Q: What does AFQMC on cohesion (against r²SCAN+rVV10) give for BaSe2S (space group P-421m)?
A: The cohesive energy correction ΔE_coh from AFQMC is -0.14 eV per atom.

Task: estimate the DFT-r2SCAN result for intermetallic Zr₂Co (space group I4/mcm).
Answer: magnon bandwidth W 216 meV and maximum magnon velocity v_max 71 km s⁻¹

Task: estimate the DFT-r2SCAN result for the yttrium titanium germanide YTi₆Ge₄ (space group R-3m).
Answer: calculated band gap Eg 0.00 eV

Task: estimate the DFT-r2SCAN result for intermetallic RuRh₂IrGa₄ (space group R-3m).
Answer: minimum rhodium–gallium bond distance d_min 2.58 Å, minimum ruthenium–gallium bond distance d_min 2.58 Å and minimum iridium–gallium bond distance d_min 2.61 Å

Q: What does r²SCAN+rVV10 give for CuPdBrCl₃ (space group Pbam)?
A: The maximum local magnetic moment is 0.56 μ_B, the magnetization is 0.00 T and the energetic preference for ferromagnetism over the lowest-lying alternative ordering is -6 meV per magnetic atom.

Task: estimate the DFT-HSE06 result for a substitutionally disordered alloy of Mg₀.₉₃₈Zn₀.₀₆₂O (space group Fm-3m).
Answer: calculated Eg (with SOC) 6.06 eV

Task: estimate the DFT-r2SCAN result for the platinum germanide Pt₃Ge₂ (space group Pnma).
Answer: imaginary part of the dielectric function at 633 nm 20

Task: estimate the r²SCAN+U result for MoSb4O12 (space group I4/mmm).
Answer: pressure derivative of the band gap 56.6 meV/GPa, calculated dE_g/d ln V -9.60 eV, calculated dE_g^dir/d ln V -9.44 eV, logarithmic volume derivative of the magnetic moment 0.27 and bulk modulus B 169 GPa

Task: estimate the DFT-r2SCAN result for the calcium magnesium oxide Ca₃MgO₄ (space group Cmmm).
Answer: bulk elastic modulus 125 GPa

Q: What does HISS give for intermetallic Mg₃HfTi₂Ag₆ (space group Cmmm) (uniaxially strained by +2% along [100])?
A: The average DOS within approximately ±0.4 eV of the Fermi level is 0.389 states/eV per atom, the spin polarization P close to the Fermi level is 1.79 % and the largest on-site spin moment is 1.323 μ_B.

Task: estimate the DFT-r2SCAN result for intermetallic NiIr₂ (space group Cmcm).
Answer: Ni 3d electron count per atom (filled states) 8.8, occupied Ni 3d band centre relative to EF -2.10 eV, Ir 5d electron count per atom (filled states) 7.9 and occupied Ir 5d band centre relative to EF -4.09 eV

Task: estimate the r²SCAN+rVV10 with HSE06 band edges result for the Si(P) defect in sodium phosphide NaP₁₅ (space group P-1) (2i site, fractional coordinates 0.34, 0.69, 0.93, growth regime where this defect forms most readily) (remark: further charges may be stable).
Answer: formation energy (EF = Eg/2) 1.28 eV

Q: What does DFT-HSE06 give for Ti(CO₃)₂ (001) (space group P2₁/c) (half a plane of O termination above Ti, from the bulk band edges)?
A: The E_vac − E_CBM is 6.38 eV.

Task: estimate the r²SCAN with spin–orbit coupling result for the strontium manganese oxide Sr₂Mn₂O₅ (space group Cmmm).
Answer: MAE density 0.46 MJ/m³

Task: estimate the r²SCAN+rVV10 shifted to the HSE06 gap result for BiSeBr (space group Pnma).
Answer: calculated excess of the optical onset over the energy gap 0.20 eV, direct optical absorption onset E_onset at 10 μm⁻¹ 3.01 eV, direct absorption coefficient at 589 nm 0.00 per μm and ideal solar cell efficiency for a 0.5 μm thick absorber with direct absorption only 12.7 %

Task: estimate the r²SCAN+rVV10 result for the lithium barium bismuth telluride LiBaBiTe (space group P4/nmm).
Answer: net magnetization 0.00 μB per atom